Computed values

formula, space group, theory, reflectivity (450 nm) [%], reflectivity (550 nm) [%], reflectivity (633 nm) [%], reflectivity (650 nm) [%]
tetragonal BaSr₂SiO, "P4/mmm, no. 123", r²SCAN+rVV10, 36, 36, 35, 35